DFT results

crystal	symmetry	system	expt.	method	remark	result
Sn2Y	No. 63	-	-	DFT (r2SCAN)	-	zero-point lattice expansion ΔV/V 0.35 % of volume; V(300 K) 26.74 A^3/atom; density at room temperature 6.76 g/cc; bulk modulus K0 in the static approximation 60 GPa; K(T = 0 K) 60 GPa; K(T = 300 K) 57 GPa
NiNa2O2	No. 36	-	-	r2SCAN+U	-	C11 282 GPa; C12 37.7 GPa; C13 23.4 GPa; C22 103 GPa; C23 72.6 GPa; C33 119 GPa
MgHgS2	P-4m2	holes	-	HSE06+SOC	-	thermopower at room temperature for a doping level of 1e+18 cm⁻³ 570 uV/K; thermopower at room temperature for a doping level of 1e+19 cm⁻³ 374 uV/K; thermopower at room temperature for a doping level of 1e+20 cm⁻³ 191 uV/K; thermopower at room temperature for a doping level of 1e+21 cm⁻³ 74 uV/K
SnBS3	No. 14	-	-	r2SCAN+rVV10	-	mh* (DOS) 4.8 m_e; effective valence band density of states (300 K) 2.6e+20 cm⁻³; E(VB) − E(VB−1) 0.00 eV
Mg2ZnP2	P3m1	-	-	DFT (r2SCAN)	-	mean atomic volume 18 A^3/atom
Ba4CaTi5O15	P4/mmm	-	-	DFT (r2SCAN)	-	mean atomic volume 12 A^3/atom
Sc5Pd2	Ibam	-	-	DFT (r2SCAN)	-	density of states at the Fermi level 0.97 per eV per atom
ZnV2S4	Ima2	-	-	DFT (r2SCAN)	-	C44 55.2 GPa; C55 40.5 GPa; C66 53.2 GPa
VBi3O7	No. 2	-	-	r2SCAN+rVV10	-	G 31 GPa; E-modulus 75 GPa
SnCu6Sb	No. 225	in the Rh6SnSb lattice	-	hybrid DFT (HSE06)	-	theoretical energy gap 0.0 eV
EuRbI3	No. 63	-	-	r2SCAN+rVV10	-	net magnetization 1.4 Bohr magnetons per atom
Zr2NaAsTe2	No. 166	-	-	hybrid DFT (HSE06)	-	theoretical energy gap 0.0 eV
B1 SrSe	-	r2SCAN+rVV10 optimized structure	smallest direct gap = 4.47 eV (NaCl structure, 2 K, at X)	HISS	-	theoretical minimum direct band gap 4.10 eV
PtTl2K2O6	No. 12	-	-	DFT (r2SCAN)	-	C44 15.5 GPa; C55 23.3 GPa; C66 48.7 GPa; C15 -5.7 GPa; C25 -0.9 GPa; C35 -6.6 GPa
a-S0.53Ge0.35Sn0.12	-	-	-	DFT (r2SCAN)	a learned potential made the glass	zero-frequency dielectric constant 18.744
MgCdMnF6	P-31c	-	-	r2SCAN+U	-	me* (∥ ab) 0.53 m_e; electron effective mass along c 0.58 m_e
Mg2Ge3O8	No. 12	-	-	DFT (r2SCAN)	-	net magnetization 0.0 Bohr magnetons per atom
MgBa2SbO6	No. 225	-	-	DFT (r2SCAN)	-	logarithmic volume derivative of the magnetic moment 0.22
ordered Ga0.25Al0.75As	No. 215	(001) in-plane biaxial strain of -3%	-	DFT (PBEsol)	-	mean atomic volume 22 A^3/atom
Bi5Y3O12	No. 217	-	-	DFT (r2SCAN)	without LO-TO splitting	highest phonon wavenumber at q = 0 (without LO–TO splitting) 640 cm-1
Ti5B8C	No. 166	-	-	DFT (r2SCAN)	-	crystal density 4.58 g/cc; E_hull (compound itself excluded from the hull) 5 meV/atom; atomisation energy per atom 6.85 eV per atom; DOS at EF 0.12 per eV per atom
Mg2As	No. 139	-	-	DFT (r2SCAN)	-	electron population outside the atomic regions per formula unit 0.56
ZnAgRbTe2	No. 67	-	-	r2SCAN+rVV10	-	rubidium 4p occupation number per atom 6.0; centroid of the occupied Rb 4p PDOS (E_VBM = 0) -11.53 eV; silver 4d occupation number per atom 9.9; centroid of the occupied Ag 4d PDOS (E_VBM = 0) -3.69 eV; zinc 3d occupation number per atom 10; centroid of the occupied Zn 3d PDOS (E_VBM = 0) -6.78 eV
Ba2La4Sb3N2	I4/mmm	-	-	r2SCAN+rVV10	-	mean Bader effective charge QB of Ba 1.31 e; mean Bader effective charge QB of La 1.57 e; mean Bader effective charge QB of Sb -1.79 e; mean Bader effective charge QB of N -1.77 e